{"formula": "CrTe3Se8", "sg": "P-3m1", "xc": "rev-vdW-DF2", "remark": "another spin order may be lower", "magnetic moment per formula unit [μB]": 2.05}
{"formula": "As3 B4 P1", "sg": "P63mc", "xc": "r2SCAN+rVV10", "net magnetic moment [μB/formula unit]": 0.00}
{"formula": "NpI3", "sg": "P63/m", "xc": "PBEsol+SOC", "remark": "not the ground state", "net magnetic moment [μB/formula unit]": 3.71}
{"formula": "Sb2 Sn1 Te3", "sg": "P3m1", "xc": "r2SCAN+rVV10", "magnetic moment [μB/formula unit]": 0.00}
{"formula": "intermetallic Mn3Ni2Zn", "sg": "P4/mmm", "xc": "DFT-r2SCAN", "net magnetic moment [μB/formula unit]": 13.4}
{"formula": "As1 F1 V1", "sg": "Cmmm", "xc": "r2SCAN+D3(BJ)", "remark": "not the ground state", "net magnetic moment [μB/formula unit]": 2.02}
{"formula": "intermetallic V2GaSn2", "sg": "Cmce", "xc": "DFT-PBE", "magnetic moment [μB per formula unit]": 0.00}
{"formula": "Sr3Si2O7", "sg": "P21/c", "xc": "DFT-r2SCAN", "net moment [μB/formula unit]": 0.00}
{"formula": "lithium nickel iron oxide Li2Ni3Fe2O7", "sg": "Cm", "xc": "r2SCAN+U", "net magnetic moment [μB per formula unit]": 0.00}
{"formula": "iron titanium fluoride FeTiF6", "sg": "P-1", "xc": "r2SCAN+U", "total magnetic moment [μB/formula unit]": 0.00}
{"formula": "C1 N1 Y1 Zr1", "sg": "P4/mmm", "xc": "DFT-r2SCAN", "total spin moment per formula unit [μB]": 0.00}
{"formula": "Ta3Mo3N4", "sg": "P4mm", "xc": "r2SCAN+rVV10", "net magnetic moment [μB/formula unit]": 0.00}